Compound & Symmetry & Method & Result \\
\hline
strontianite (strontium carbonate) & - & PBE & cell volume V 268.8 Å³; number of formula units Z 4 \\
Lu2CS & P63/mmc & r2SCAN & volume of the conventional unit cell (8 atoms) 139.9 Å³ \\
NiCo2O2F4 & P42/mnm & r2SCAN+U & volume of the unit cell (18 atoms) 191.9 Å³ \\
Bi2H2ClI3 & P3m1 & HSE06+D3 & volume of the conventional unit cell 213.1 Å³; number of atoms in the cell 8 \\
cubic Sr6ZrO8 & Fm-3m & PBE0 & unit-cell volume 1039 Å³; number of atoms in the cell 60 \\
FeCo14Ga & Cmmm & r2SCAN & unit cell volume (Z = 2) 357.1 Å³ \\
monoclinic dicopper tin trisulfide (Cu2SnS3) & Cc & SCAN & conventional cell volume 476.6 Å³; number of formula units Z 4 \\
RuAsTe & P21/c & r2SCAN & volume of the unit cell (Z = 4) 239.2 Å³ \\
monoclinic C8H6Se2 & P2_1/c & r2SCAN+D3(BJ) & conventional cell volume (Z = 2) 385.5 Å³ \\
YGaN2 & P-4m2 & PET-OMat-S+D3(BJ) (machine-learned potential) & unit-cell volume 58.44 Å³; number of atoms in the cell 4 \\
AgAuIn2S4 & I-4 & HSE06 & volume of the unit cell (Z = 2) 392.0 Å³ \\
monoclinic Zn2Sb2O7 & C2/m & r2SCAN+D3(BJ)-ATM & unit cell volume (Z = 2) 307.8 Å³ \\
NaCl-type lanthanum monophosphide & - & PBEsol & unit cell volume (Z = 4) 213.7 Å³; volume per atom 26.71 Å³ \\
monoclinic MgCuAl4 & C2/m & EAM (force field) & volume of the unit cell 199.5 Å³; number of atoms in the cell 12; volume per atom 16.62 Å³ \\
cubic tungsten triselenide (WSe3) & Pm-3m & TPSS & unit cell volume (Z = 1) 120.0 Å³ \\
monoclinic Sc2Zr2NiC5 & Cm & r2SCAN & unit cell volume 243.6 Å³; number of atoms in the cell 20 \\